r2SCAN+rVV10 run on AgKPaSe3 in Cmcm finished: largest spin moment within a sphere = 1.00 μB
r2SCAN+U run on Fe2O7Pt2 in Fd-3m finished: largest spin moment within a sphere = 4.05 μB, mean spin splitting in the top 1 eV of filled states = 0.066 eV, mean spin splitting in the bottom 1 eV of empty states = 0.031 eV
DFT (r2SCAN) run on AlMn4Nb in F-43m finished: largest spin moment within a sphere = 2.33 μB, best other order less best altermagnet = -52 meV per magnetic atom
DFT (r2SCAN) run on CuGeO3 in P21/c finished: largest spin moment within a sphere = 0.67 μB, best other order less best altermagnet = -0.8 meV per magnetic atom
DFT (r2SCAN) run on MnNi3Se6 in R3 finished: largest spin moment within a sphere = 3.47 μB
DFT (r2SCAN) run on ScSe3U in Cmcm finished: largest spin moment within a sphere = 2.58 μB
DFT (r2SCAN) run on Ac2MgMnS5 in Cmc21 finished: largest spin moment within a sphere = 4.08 μB, best other order less best altermagnet = -51 meV per magnetic atom
DFT (r2SCAN) run on Al16Fe3Zr4 in P4/mmm finished: largest spin moment within a sphere = 1.05 μB